First-principles data

r²SCAN+rVV10 run on potassium platinum selenide (KPt2Se3) (space group R-3m) finished: 50 K vibrational entropy = 33.0 J/(mol K), 100 K vibrational entropy = 86.4 J/(mol K), 200 K vibrational entropy = 170.4 J/(mol K), 298 K vibrational entropy = 225.6 J/(mol K), 600 K vibrational entropy = 327.6 J/(mol K), 1000 K vibrational entropy = 403.2 J/(mol K)
r2SCAN run on intermetallic Ti2NbCu2Zn5 (space group P4/mbm) finished: energy above the convex hull = 86 meV/atom, cohesive energy Ec = 3.24 eV per atom, density of states at the Fermi energy = 0.45 per eV per atom, bare Sommerfeld coefficient = 10.5 mJ/(mol K²), theoretical density = 7.42 g/cm^3
PBEsol+DMFT run on RhSb3Se8 (space group R-3m) finished: electronic specific heat coefficient Cel/T = 12.12 mJ/(mol K²)
r2SCAN run on zinc manganese chromium sulfide (ZnMn3Cr8S16) (space group R3m) finished: 50 K vibrational entropy = 36 J/(mol K), 100 K vibrational entropy = 160 J/(mol K), 200 K vibrational entropy = 451 J/(mol K), 298 K vibrational entropy = 680 J/(mol K), 600 K vibrational entropy = 1137 J/(mol K), 1000 K vibrational entropy = 1487 J/(mol K)
r2SCAN run on yttrium molybdenum oxide (Y2MoO6) (space group I41/acd) finished: 50 K vibrational entropy = 13.5 J/(mol K), 100 K vibrational entropy = 47.7 J/(mol K), 200 K vibrational entropy = 121.5 J/(mol K), 298 K vibrational entropy = 182.7 J/(mol K), 600 K vibrational entropy = 316.8 J/(mol K), 1000 K vibrational entropy = 425.7 J/(mol K)
r²SCAN+U+rVV10 run on Co1 F2 O2 (space group P2/c) finished: heat capacity at 50 K and constant volume = 37.5 J/(mol K), heat capacity at 100 K and constant volume = 64.0 J/(mol K), heat capacity at 200 K and constant volume = 93.0 J/(mol K), heat capacity at 298 K and constant volume = 104.5 J/(mol K), heat capacity at 600 K and constant volume = 116.0 J/(mol K), heat capacity at 1000 K and constant volume = 120.5 J/(mol K)
r2SCAN run on intermetallic MnPd15Sn4 (space group P4/mmm) finished: energy above the convex hull = 9 meV/atom, cohesive energy Ec = 4.35 eV per atom, density of states at the Fermi energy = 0.43 per eV per atom, bare Sommerfeld coefficient = 20.2 mJ/(mol K²), theoretical density = 11.17 g/cm^3, SOC-corrected formation energy = -0.459 eV per atom
a learned potential, harmonic, at constant volume, without any electrons' part, on a structure that the potential relaxed and DFT didn't run on nickel beryllium germanide (Ni7BeGe4) (space group Pm), element: Be finished: harmonic heat capacity at 298 K by a learned potential = 277 J/(mol K)
r2SCAN run on intermetallic NbFeRhIr (space group I-4m2) finished: energy above the convex hull = 32 meV/atom, cohesive energy Ec = 6.34 eV per atom, density of states at the Fermi energy = 0.46 per eV per atom, bare Sommerfeld coefficient = 4.28 mJ/(mol K²), theoretical density = 12.71 g/cm^3, SOC-corrected formation energy = -0.423 eV per atom
r2SCAN run on intermetallic SrNiRhAl5 (space group Imm2) finished: energy above the convex hull = 26 meV/atom, cohesive energy Ec = 4.34 eV per atom, density of states at the Fermi energy = 0.39 per eV per atom, bare Sommerfeld coefficient = 7.44 mJ/(mol K²), theoretical density = 4.42 g/cm^3
PBEsol run on NiPd3O4 (space group Fmmm) finished: directionally averaged linear coefficient of thermal expansion (CTE) at 300 K = 5.403 10⁻⁶/K, mean Gruneisen parameter ⟨γ⟩ (300 K) = 1.058, Cp at 300 K = 154.56 J/(mol K), S(298.15 K) = 156.72 J/(mol K)
r2SCAN run on strontium manganese zirconium sulfide (Sr2MnZrS5) (space group Cmc21) finished: 50 K vibrational entropy = 32.4 J/(mol K), 100 K vibrational entropy = 98.1 J/(mol K), 200 K vibrational entropy = 211.5 J/(mol K), 298 K vibrational entropy = 291.6 J/(mol K), 600 K vibrational entropy = 441.9 J/(mol K), 1000 K vibrational entropy = 555.3 J/(mol K)